Tb2Ru2O7 [Fd-3m] was studied in r2SCAN meta-GGA, where its vib. free energy (50 K) equals 64 meV per atom, its vib. free energy (100 K) equals 63 meV per atom, its vib. free energy (200 K) equals 53 meV per atom, its vib. free energy (298 K) equals 37 meV per atom, its vib. free energy (600 K) equals -51 meV per atom and its vib. free energy (1000 K) equals -223 meV per atom.